First-principles data

DFT (r2SCAN) gives S on O's site next to Sn on Si's site in alpha-quartz SiO2 (space group P3221) a binding energy Eb for (S_O-Sn_Si)• formed from S_O• + Sn_Si× (positive if bound) of 0.66 eV and a binding energy Eb for (S_O-Sn_Si)× formed from S_O× + Sn_Si× (positive if bound) of 0.84 eV.